Task: estimate the r2SCAN meta-GGA result for Pb$_{2}$Ba$_{3}$O$_{7}$ [I4/mmm].
Answer: net moment per formula unit 0.00 μB

Task: estimate the r2SCAN+rVV10 result for RbCsSe [P4/nmm].
Answer: magnetic moment 0.00 μB/formula unit

Q: What does DFT (PBE) give for In$_{4}$FeCa [Cmcm]?
A: The magnetic moment is 0.00 μB per formula unit.

Task: estimate the r2SCAN+rVV10 result for BiLi$_{7}$S$_{2}$ [Pnma].
Answer: net moment per formula unit 0.00 μB

Task: estimate the r2SCAN meta-GGA result for GaInCeH [P3m1].
Answer: magnetic moment 1.01 μB/formula unit

Q: What does r2SCAN meta-GGA give for YMnCo3B [P6/mmm]?
A: The total spin moment per formula unit is 0.00 μB.

Task: estimate the r2SCAN+rVV10 result for Cd$_{2}$Ba$_{3}$Sb$_{4}$ [C2/m].
Answer: total magnetic moment 0.00 μB/formula unit

Task: estimate the HSE06 hybrid DFT result for SnBa$_{2}$ [Pnma].
Answer: magnetic moment per formula unit 0.00 μB

Q: What does r2SCAN meta-GGA give for Be$_{26}$SbSe$_{27}$ [F$\bar{4}$3m]?
A: The total spin moment is 0.00 μB per formula unit.

Q: What does v2-sregTM give for Cu2MnGaSe4 [I-42m]?
A: The total magnetic moment per formula unit is 4.0 μB.

Q: What does r2SCAN+rVV10 give for intermetallic Ta2CrFeRu2 [#12] (remark: doubtful; another spin order may be lower)?
A: The total spin moment is 1.21 μB/formula unit.

Q: What does r2SCAN meta-GGA give for RuMnLuGe$_{2}$ [I$\bar{4}$m2] (remark: another spin order may be lower)?
A: The total spin moment per formula unit is 2.87 μB.

Q: What does r2SCAN+rVV10 give for SnBiGeO$_{5}$ [P2$_{1}$]?
A: The total magnetic moment is 0.00 μB per formula unit.

Q: What does r2SCAN meta-GGA give for Tl2ZnSnO6 (thallium zinc tin oxide) [#73]?
A: The total spin moment per formula unit is 0.00 μB.

Task: estimate the DFT (PBE) result for AlLiCs$_{2}$Sb$_{2}$ [Ibam].
Answer: total magnetic moment per formula unit 0.00 μB

Q: What does r2SCAN meta-GGA give for MoTcCH [R3m]?
A: The total magnetic moment is 0.00 μB per formula unit.